First-principles data

| Crystal | Space group | Functional | Result |
|---|---|---|---|
| In2GaAlO6 | R3 | r²SCAN | unit cell volume (hexagonal axes) 324.9 Å³; number of formula units Z 3 |
| BiInS2 (bismuth indium sulfide) | #166 | r²SCAN | cell volume (hexagonal axes) 315.0 Å³; number of atoms in the cell 12 |
| brannerite-type zinc metavanadate | #12 | r2SCAN+U+rVV10 | unit-cell volume 193.7 Å³; number of formula units Z 2 |
| intermetallic Pd2AuCd | #123 | r²SCAN | volume of the unit cell 66.12 Å³; number of atoms in the cell 4; volume per atom 16.53 Å³ |
| Cs2MnTe2 | Ibam | r²SCAN | unit cell volume 885.4 Å³; number of atoms in the cell 20 |
| TcO(SO4)·H2O | #5 | r²SCAN | volume of the unit cell (40 atoms) 455.6 Å³ |
| AuH4CoO4 | #2 | rVV10 | volume of the conventional unit cell 99.81 Å³; number of formula units Z 1 |
| intermetallic Ti2Al | #194 | PBEsol | unit cell volume 96.41 Å³; number of formula units Z 2; volume per atom 16.07 Å³ |
| CaIr2SiGe | #107 | N12 | volume of the unit cell 167.8 Å³; number of atoms in the cell 10 |
| MgZnO2 (magnesium zinc oxide) | #166 | rigid-ion Morse (force field) | conventional cell volume (hexagonal axes, 12 atoms) 111.4 Å³ |
| Hf3Mo3C2N4 | P3m1 | LDA | cell volume 129.4 Å³; number of formula units Z 1 |
| intermetallic Re3Pt12Cu | #123 | HSE06 | cell volume V 236.4 Å³; number of formula units Z 1 |
| cubic BaPtAs | - | r2SCAN+rVV10 | unit cell volume (12 atoms) 304.6 Å³ |
| intermetallic CaAg2Au4Al | #166 | r²SCAN | unit-cell volume (hexagonal axes, Z = 3) 441.6 Å³ |
| Ca2ZrSnO6 (calcium zirconium tin oxide) | #87 | PBE | volume of the conventional unit cell 263.0 Å³; number of atoms in the cell 20; volume per atom 13.15 Å³ |
| W2Mo3 | R-3m | MS1 | cell volume (hexagonal axes) 234.4 Å³; number of formula units Z 3 |
| intermetallic PdCo2PtIn2 | #156 | r²SCAN | conventional cell volume (6 atoms) 94.91 Å³ |
| V3FeO6 (vanadium iron oxide) | #146 | BEEF-vdW | unit cell volume (hexagonal axes, 30 atoms) 306.2 Å³; volume per atom 10.21 Å³ |
| Mg4GeSe3S2 | #8 | PBEsol | unit cell volume (Z = 2) 390.5 Å³ |
| Hg2CdSTe2 | Cm | r²SCAN | unit cell volume 383.7 Å³; number of formula units Z 2 |
| Bi2RuFeO6 | R3 | PBEsol | volume of the unit cell (hexagonal axes, 30 atoms) 363.2 Å³ |
| intermetallic ScW2Mo | #129 | r²SCAN | unit cell volume (16 atoms) 285.6 Å³; volume per atom 17.85 Å³ |
| In3AsSe3 | #160 | r2SCAN+rVV10 | cell volume V (hexagonal axes) 579.0 Å³; number of atoms in the cell 21 |
| MnTaTe5 (manganese tantalum telluride) | #63 | r2SCAN+rVV10 | unit-cell volume 784.8 Å³; number of atoms in the cell 28 |